DFT results

PET-OMat-S+D3(BJ) (machine-learned potential) predicts that Na2ClBr (R-3m) has a cell volume V (hexagonal axes) of 283.5 Å³ and a number of formula units Z of 3.
SevenNet-0+D3(BJ) (machine-learned potential) predicts that Si2HCl5 (No. 14) has a cell volume V of 849.4 Å³ and a number of atoms in the cell of 32.
DFT (r2SCAN) predicts that Lu2Cr4Al3C3 (No. 12) has a cell volume of 316.8 Å³ and a number of formula units Z of 2.
DFT (r2SCAN) predicts that Cs2SrTa2O7 (No. 166) has a unit cell volume (hexagonal axes) of 893.5 Å³ and a number of atoms in the cell of 36.
DFT (r2SCAN) predicts that CrAu8 (I4/mmm) has a cell volume V (18 atoms) of 312.1 Å³ and a volume per atom of 17.34 Å³.
DFT (r2SCAN) predicts that SrCa2As2 (No. 164) has a cell volume of 153.0 Å³ and a number of atoms in the cell of 5.
DFT (r2SCAN) gives K3Os4O12 (No. 123) a unit-cell volume (19 atoms) of 228.8 Å³.
rev-vdW-DF2 gives Sn2HfGeO6 (No. 146) a unit cell volume (hexagonal axes, 30 atoms) of 485.5 Å³.